Computed values

[r²SCAN+SOC] L12 PtAu3: cell volume per atom = 16.9 A^3/atom
[LDA] Hf2SiAsTe2 [P-4m2, no. 115], nanosheet, layer count 2: workfunction = 4.64 eV
[r²SCAN with HSE06 band edges] lanthanum zinc titanate (La2ZnTiO6) [P2_1/c, no. 14], v_La defect (remark: further charges may be stable): unpaired-electron count n_unp at a net charge of +2 = 1, unpaired-electron count n_unp at a net charge of +1 = 0.00, unpaired-electron count n_unp at a net charge of -3 = 0.00
[r2SCAN] K2PbHgF6 [P4mm]: energy separation ΔE to the next valence band = 1.06 eV
[r2SCAN] Ca-Pd-Ga compound CaPd3Ga2 [P6/mmm, no. 191]: Drude plasma frequency = 5.10 eV, v_F,rms = 9.34 ×10⁵ m/s, λ × ρ_0 = 19.9 ×10⁻¹⁶ Ω m², minimum plasma frequency = 2.49 eV, maximum plasma frequency = 8.10 eV, resistivity–mean free path product along the best axis = 8.52 ×10⁻¹⁶ Ω m²
[r2SCAN] tritin tetroxide (Sn3O4) [P4_2/mbc, no. 135], absolute temperature 300 K: lattice thermal conductivity along the a axis = 5.1 W/mK, b-axis lattice thermal conductivity = 5.1 W/mK, κ_ph ∥ c = 10 W/mK
[PBEsol] L21 TiCo2Ge: lowest optical phonon frequency at Γ (imaginary shown as negative) = 215.2 1/cm
[r2SCAN] Sr2MgCu4Ge3 [P-4m2]: unscreened intraband plasma energy = 4.57 eV, minimum Drude plasma frequency over polarization directions = 4.27 eV, lowest plasmon energy = 13.45 eV, LSPR quality factor −ε′/ε″ (λ = 633 nm) = 0.55, solar absorptivity of the opaque material = 41 %, VLT (10 nm film) = 42 %
[MS1] Mg-Au-Zn compound Mg3Au2Zn2 [Cmmm, no. 65] (remark: doubtful): density of states N(E) averaged over approximately E_F ± 0.4 eV = 0.259 states/eV per atom
[r²SCAN+rVV10] alpha-PdBi2 [C2/m, no. 12]: magnetic moment = 0.00 Bohr magnetons per atom
[r2SCAN] Ce-Ni compound CeNi3 [P6_3/mmc, no. 194]: imaginary part of the dielectric constant due to interband transitions at 3 eV = 19, imaginary part of the dielectric constant due to interband transitions at 5 eV = 7.8
[r2SCAN] Hf-Ni-Ru-Al compound HfNiRuAl [F-43m, no. 216]: wavelength of the dip in R(λ) = 550 nm, reflectivity at the dip wavelength = 41 %
[r2SCAN] TiRhZn [P-3m1]: volume-normalised absorption cross-section of a small spherical particle in water over 400–700 nm = 13 μm²/μm³, volume-normalised absorption cross-section of a small spherical particle in water over 700–1350 nm = 4.0 μm²/μm³
[r2SCAN] LaPaN2Te [I4mm], at 300 K: κ_L along a in a single 100 nm grain = 8.6 W/mK, lattice contribution to the thermal conductivity along b within one grain of size 100 nm = 8.6 W/mK, κ_L ∥ c (within one 100 nm grain) = 1.4 W/mK
[r2SCAN] Ni5Ir [P-62m]: imaginary part of the dielectric constant due to interband transitions at 0.5 eV = 123, imaginary part of the dielectric constant due to interband transitions at 0.75 eV = 78, imaginary part of the dielectric constant due to interband transitions at 1 eV = 56, imaginary part of the dielectric constant due to interband transitions at 1.25 eV = 46, imaginary part of the dielectric constant due to interband transitions at 1.5 eV = 42, imaginary part of the dielectric constant due to interband transitions at 2 eV = 30
[r2SCAN] lanthanum aluminum chromium sulfide La3AlCrS7 [P2_1, no. 4]: cell volume per atom = 23.0 A^3/atom